According to r2SCAN, Ba2TiOF6 (space group Cc) has an energy above the hull (EAH) of 7 meV atom⁻¹, a cohesive energy (E<sub>coh</sub>) of 5.67 eV per atom and a density of 4.89 g/cm³.
According to r2SCAN, NpO3 (space group I4/mcm) has an energy above the hull (EAH) of 0.0 meV atom⁻¹, a cohesive energy (E<sub>coh</sub>) of 6.19 eV per atom, a density of 6.60 g/cm³ and a formation energy with SOC of -3.020 eV per atom.
At the r2SCAN+rVV10 level, C<sub>13</sub>H<sub>18</sub>N<sub>2</sub>O<sub>3</sub> (space group P2<sub>1</sub>, no. 4) shows an energy above the hull (EAH) of 246 meV atom⁻¹, a cohesive energy (E<sub>coh</sub>) of 4.61 eV per atom and a density of 1.31 g/cm³.
According to r2SCAN, Sr<sub>3</sub>ScAl<sub>2</sub>O<sub>8</sub> (space group C2/c, no. 15) has an energy above the hull (EAH) of 60 meV atom⁻¹, a cohesive energy (E<sub>coh</sub>) of 5.99 eV per atom and a density of 4.22 g/cm³.
According to r2SCAN, AcRuO4Cl (space group C2/m) has an energy above the hull (EAH) of 49 meV atom⁻¹, a cohesive energy (E<sub>coh</sub>) of 5.19 eV per atom, a density of 4.92 g/cm³ and a formation energy with SOC of -1.977 eV per atom.
According to r2SCAN+U, CaV<sub>5</sub>O<sub>7</sub> (space group P2<sub>1</sub>/c, no. 14) has an energy above the hull (EAH) of 17 meV atom⁻¹ and a density of 4.99 g/cm³.
According to r2SCAN, Cu2Mg(PO4)2 (space group C2) has an energy above the hull (EAH) of 75 meV atom⁻¹, a cohesive energy (E<sub>coh</sub>) of 4.99 eV per atom and a density of 3.99 g/cm³.
According to r2SCAN+rVV10, C<sub>5</sub>H<sub>9</sub>N<sub>2</sub>O<sub>8</sub>Tb (space group C222<sub>1</sub>, no. 20) (remark: 4f levels left out) has an energy above the hull (EAH) of 127 meV atom⁻¹ and a density of 2.48 g/cm³.
According to r2SCAN, Mg<sub>2</sub>UO<sub>2</sub>(PO<sub>4</sub>)<sub>2</sub> (space group C2/m, no. 12) has an energy above the hull (EAH) of 0.0 meV atom⁻¹, a cohesive energy (E<sub>coh</sub>) of 5.85 eV per atom, a density of 4.44 g/cm³ and a formation energy with SOC of -2.931 eV per atom.
At the r2SCAN level, K2Zn3S4 (space group Ibam) shows an energy above the hull (EAH) of 0.0 meV atom⁻¹, a cohesive energy (E<sub>coh</sub>) of 3.14 eV per atom and a density of 3.26 g/cm³.
According to r2SCAN, CmCoH<sub>4</sub> (space group Cmcm, no. 63) has an energy above the hull (EAH) of 0.0 meV atom⁻¹, a cohesive energy (E<sub>coh</sub>) of 3.45 eV per atom, a density of 9.88 g/cm³, a total magnetic moment of 0.00 μB per formula unit and a formation energy with SOC of -0.465 eV per atom.
According to r2SCAN+rVV10, K<sub>2</sub>PdP<sub>2</sub>S<sub>6</sub> (space group Pnma, no. 62) has an energy above the hull (EAH) of 0.0 meV atom⁻¹, a cohesive energy (E<sub>coh</sub>) of 3.70 eV per atom and a density of 2.67 g/cm³.
According to r2SCAN+rVV10, NaICl<sub>2</sub> (space group R-3m, no. 166) has an energy above the hull (EAH) of 40 meV atom⁻¹, a cohesive energy (E<sub>coh</sub>) of 2.46 eV per atom, a density of 2.98 g/cm³ and a formation energy with SOC of -1.167 eV per atom.
At the r2SCAN+U+rVV10 level, Rb<sub>3</sub>Fe<sub>2</sub>Cl<sub>9</sub> (space group P-3m1, no. 164) shows an energy above the hull (EAH) of 0.0 meV atom⁻¹ and a density of 3.21 g/cm³.
According to r2SCAN, Zn<sub>4</sub>In<sub>2</sub>O<sub>7</sub> (space group P6<sub>3</sub>/mmc, no. 194) has an energy above the hull (EAH) of 79 meV atom⁻¹, a cohesive energy (E<sub>coh</sub>) of 3.99 eV per atom and a density of 6.11 g/cm³.
According to r2SCAN, TlBiF6 (space group P-31c) has an energy above the hull (EAH) of 77 meV atom⁻¹, a cohesive energy (E<sub>coh</sub>) of 3.45 eV per atom, a density of 6.34 g/cm³ and a formation energy with SOC of -2.147 eV per atom.